First-principles data

Task: estimate the r2SCAN result for Tl2GaGe2Si2BO12 [I41].
Answer: r2SCAN-BTE κl ∥ a at 300 K 0.76 W/m-K, κph(300 K) parallel to b from the Peierls–Boltzmann equation at the r²SCAN level 0.76 W/m-K, lattice thermal conductivity along [001] at 300 K obtained by solving the BTE with r2SCAN force constants 0.88 W/m-K, phonon mean-free-path at a normalised accumulated thermal conductivity of 0.5 at 300 K (Peierls–Boltzmann equation, r²SCAN) 0.9 nm, r2SCAN-BTE orientationally averaged lattice thermal conductivity at 300 K in the isotopically pure limit 0.80 W/m-K and 4ph scattering rate Γ_4ph normalised by the total rate for heat-carrying modes at 300 K (BTE with r2SCAN force constants) 24.7 %

Q: What does r2SCAN+rVV10 give for arsenopyrite-type RuSbTe [P21/c]?
A: The r2SCAN-BTE κl ∥ a at 300 K is 18.88 W/m-K, the κph(300 K) parallel to b from the Peierls–Boltzmann equation at the r²SCAN level is 19.50 W/m-K, the lattice thermal conductivity along [001] at 300 K obtained by solving the BTE with r2SCAN force constants is 19.48 W/m-K, the phonon mean-free-path at a normalised accumulated thermal conductivity of 0.5 at 300 K (Peierls–Boltzmann equation, r²SCAN) is 94.1 nm, the r2SCAN-BTE orientationally averaged lattice thermal conductivity at 300 K in the isotopically pure limit is 20.15 W/m-K and the 4ph scattering rate Γ_4ph normalised by the total rate for heat-carrying modes at 300 K (BTE with r2SCAN force constants) is 2.8 %.

Q: What does r2SCAN give for Dy3Cu3Sb4 [I-43d]?
A: The r2SCAN-BTE κl ∥ a at 300 K is 2.13 W/m-K, the κph(300 K) parallel to b from the Peierls–Boltzmann equation at the r²SCAN level is 2.13 W/m-K, the lattice thermal conductivity along [001] at 300 K obtained by solving the BTE with r2SCAN force constants is 2.13 W/m-K, the phonon mean-free-path at a normalised accumulated thermal conductivity of 0.5 at 300 K (Peierls–Boltzmann equation, r²SCAN) is 36.0 nm, the r2SCAN-BTE orientationally averaged lattice thermal conductivity at 300 K in the isotopically pure limit is 2.15 W/m-K and the 4ph scattering rate Γ_4ph normalised by the total rate for heat-carrying modes at 300 K (BTE with r2SCAN force constants) is 4.7 %.

Task: estimate the r2SCAN+rVV10 result for Y2NpO6 [Immm] (remark: without scattering by spins).
Answer: r2SCAN-BTE κl ∥ a at 300 K 9.87 W/m-K, κph(300 K) parallel to b from the Peierls–Boltzmann equation at the r²SCAN level 11.13 W/m-K, lattice thermal conductivity along [001] at 300 K obtained by solving the BTE with r2SCAN force constants 10.09 W/m-K, r2SCAN-BTE orientationally averaged lattice thermal conductivity at 300 K in the isotopically pure limit 10.37 W/m-K and largest eigenvalue of κ_lat (r2SCAN, phonon BTE, T = 300 K) 11.13 W/m-K

Q: What does r2SCAN give for MgVO3 [Cmcm] (remark: without scattering by spins)?
A: The r2SCAN-BTE κl ∥ a at 300 K is 13.81 W/m-K, the κph(300 K) parallel to b from the Peierls–Boltzmann equation at the r²SCAN level is 10.27 W/m-K, the lattice thermal conductivity along [001] at 300 K obtained by solving the BTE with r2SCAN force constants is 13.95 W/m-K, the r2SCAN-BTE orientationally averaged lattice thermal conductivity at 300 K in the isotopically pure limit is 12.75 W/m-K and the largest eigenvalue of κ_lat (r2SCAN, phonon BTE, T = 300 K) is 13.95 W/m-K.

Q: What does r2SCAN give for chalcopyrite BeSnAs2 [I-42d]?
A: The r2SCAN-BTE κl ∥ a at 300 K is 26.68 W/m-K, the κph(300 K) parallel to b from the Peierls–Boltzmann equation at the r²SCAN level is 26.68 W/m-K, the lattice thermal conductivity along [001] at 300 K obtained by solving the BTE with r2SCAN force constants is 24.04 W/m-K, the phonon mean-free-path at a normalised accumulated thermal conductivity of 0.5 at 300 K (Peierls–Boltzmann equation, r²SCAN) is 235.9 nm, the r2SCAN-BTE orientationally averaged lattice thermal conductivity at 300 K in the isotopically pure limit is 27.61 W/m-K and the 4ph scattering rate Γ_4ph normalised by the total rate for heat-carrying modes at 300 K (BTE with r2SCAN force constants) is 7.6 %.

Q: What does r2SCAN+rVV10 give for Cu2O [Pn-3m]?
A: The r2SCAN-BTE κl ∥ a at 300 K is 3.48 W/m-K, the κph(300 K) parallel to b from the Peierls–Boltzmann equation at the r²SCAN level is 3.48 W/m-K, the lattice thermal conductivity along [001] at 300 K obtained by solving the BTE with r2SCAN force constants is 3.48 W/m-K, the phonon mean-free-path at a normalised accumulated thermal conductivity of 0.5 at 300 K (Peierls–Boltzmann equation, r²SCAN) is 5.8 nm, the r2SCAN-BTE orientationally averaged lattice thermal conductivity at 300 K in the isotopically pure limit is 3.52 W/m-K and the 4ph scattering rate Γ_4ph normalised by the total rate for heat-carrying modes at 300 K (BTE with r2SCAN force constants) is 26.4 %.
Measurements on it find a thermal conductivity of 0.0558 W/(cm K) (299.6 K, 99.96% pure, large single crystal) and a thermal conductivity of 5.58 W/(m K) (cuprite, 299 K).

Task: estimate the r2SCAN+rVV10 result for Al4Sb3As [P-43m].
Answer: r2SCAN-BTE κl ∥ a at 300 K 43.72 W/m-K, κph(300 K) parallel to b from the Peierls–Boltzmann equation at the r²SCAN level 43.72 W/m-K, lattice thermal conductivity along [001] at 300 K obtained by solving the BTE with r2SCAN force constants 43.72 W/m-K, phonon mean-free-path at a normalised accumulated thermal conductivity of 0.5 at 300 K (Peierls–Boltzmann equation, r²SCAN) 412.4 nm, r2SCAN-BTE orientationally averaged lattice thermal conductivity at 300 K in the isotopically pure limit 44.88 W/m-K and 4ph scattering rate Γ_4ph normalised by the total rate for heat-carrying modes at 300 K (BTE with r2SCAN force constants) 18.0 %

Task: estimate the r2SCAN result for CuAlGeTe4 [I-4].
Answer: r2SCAN-BTE κl ∥ a at 300 K 5.31 W/m-K, κph(300 K) parallel to b from the Peierls–Boltzmann equation at the r²SCAN level 5.31 W/m-K, lattice thermal conductivity along [001] at 300 K obtained by solving the BTE with r2SCAN force constants 5.14 W/m-K, phonon mean-free-path at a normalised accumulated thermal conductivity of 0.5 at 300 K (Peierls–Boltzmann equation, r²SCAN) 89.3 nm, r2SCAN-BTE orientationally averaged lattice thermal conductivity at 300 K in the isotopically pure limit 5.37 W/m-K and 4ph scattering rate Γ_4ph normalised by the total rate for heat-carrying modes at 300 K (BTE with r2SCAN force constants) 8.3 %

Q: What does r2SCAN give for LaCdSbO [P4/nmm]?
A: The r2SCAN-BTE κl ∥ a at 300 K is 2.74 W/m-K, the κph(300 K) parallel to b from the Peierls–Boltzmann equation at the r²SCAN level is 2.74 W/m-K, the lattice thermal conductivity along [001] at 300 K obtained by solving the BTE with r2SCAN force constants is 1.70 W/m-K, the phonon mean-free-path at a normalised accumulated thermal conductivity of 0.5 at 300 K (Peierls–Boltzmann equation, r²SCAN) is 21.7 nm, the r2SCAN-BTE orientationally averaged lattice thermal conductivity at 300 K in the isotopically pure limit is 2.40 W/m-K and the 4ph scattering rate Γ_4ph normalised by the total rate for heat-carrying modes at 300 K (BTE with r2SCAN force constants) is 8.4 %.

Q: What does r2SCAN give for Y3SbO7 [Cmcm]?
A: The r2SCAN-BTE κl ∥ a at 300 K is 1.98 W/m-K, the κph(300 K) parallel to b from the Peierls–Boltzmann equation at the r²SCAN level is 1.83 W/m-K, the lattice thermal conductivity along [001] at 300 K obtained by solving the BTE with r2SCAN force constants is 3.10 W/m-K, the phonon mean-free-path at a normalised accumulated thermal conductivity of 0.5 at 300 K (Peierls–Boltzmann equation, r²SCAN) is 7.9 nm, the r2SCAN-BTE orientationally averaged lattice thermal conductivity at 300 K in the isotopically pure limit is 2.31 W/m-K and the 4ph scattering rate Γ_4ph normalised by the total rate for heat-carrying modes at 300 K (BTE with r2SCAN force constants) is 21.5 %.

Task: estimate the r2SCAN+rVV10 result for lithium arsenide [P63/mmc].
Answer: r2SCAN-BTE κl ∥ a at 300 K 3.53 W/m-K, κph(300 K) parallel to b from the Peierls–Boltzmann equation at the r²SCAN level 3.53 W/m-K, lattice thermal conductivity along [001] at 300 K obtained by solving the BTE with r2SCAN force constants 3.44 W/m-K, phonon mean-free-path at a normalised accumulated thermal conductivity of 0.5 at 300 K (Peierls–Boltzmann equation, r²SCAN) 16.2 nm, r2SCAN-BTE orientationally averaged lattice thermal conductivity at 300 K in the isotopically pure limit 3.52 W/m-K and 4ph scattering rate Γ_4ph normalised by the total rate for heat-carrying modes at 300 K (BTE with r2SCAN force constants) 11.1 %

Q: What does r2SCAN+rVV10 give for ordered Sn0.25Si0.75Te [R3m]?
A: The r2SCAN-BTE κl ∥ a at 300 K is 2.42 W/m-K, the κph(300 K) parallel to b from the Peierls–Boltzmann equation at the r²SCAN level is 2.42 W/m-K, the lattice thermal conductivity along [001] at 300 K obtained by solving the BTE with r2SCAN force constants is 2.08 W/m-K, the phonon mean-free-path at a normalised accumulated thermal conductivity of 0.5 at 300 K (Peierls–Boltzmann equation, r²SCAN) is 13.2 nm, the r2SCAN-BTE orientationally averaged lattice thermal conductivity at 300 K in the isotopically pure limit is 2.33 W/m-K and the 4ph scattering rate Γ_4ph normalised by the total rate for heat-carrying modes at 300 K (BTE with r2SCAN force constants) is 9.7 %.

Task: estimate the r2SCAN+rVV10 result for BaP2 [P21/c].
Answer: r2SCAN-BTE κl ∥ a at 300 K 0.84 W/m-K, κph(300 K) parallel to b from the Peierls–Boltzmann equation at the r²SCAN level 0.76 W/m-K, lattice thermal conductivity along [001] at 300 K obtained by solving the BTE with r2SCAN force constants 0.83 W/m-K, phonon mean-free-path at a normalised accumulated thermal conductivity of 0.5 at 300 K (Peierls–Boltzmann equation, r²SCAN) 7.5 nm, r2SCAN-BTE orientationally averaged lattice thermal conductivity at 300 K in the isotopically pure limit 0.80 W/m-K and 4ph scattering rate Γ_4ph normalised by the total rate for heat-carrying modes at 300 K (BTE with r2SCAN force constants) 10.5 %

Task: estimate the r2SCAN result for AgGaSeS [Cc].
Answer: r2SCAN-BTE κl ∥ a at 300 K 0.76 W/m-K, κph(300 K) parallel to b from the Peierls–Boltzmann equation at the r²SCAN level 0.68 W/m-K, lattice thermal conductivity along [001] at 300 K obtained by solving the BTE with r2SCAN force constants 0.80 W/m-K, phonon mean-free-path at a normalised accumulated thermal conductivity of 0.5 at 300 K (Peierls–Boltzmann equation, r²SCAN) 6.4 nm, r2SCAN-BTE orientationally averaged lattice thermal conductivity at 300 K in the isotopically pure limit 0.73 W/m-K and 4ph scattering rate Γ_4ph normalised by the total rate for heat-carrying modes at 300 K (BTE with r2SCAN force constants) 27.6 %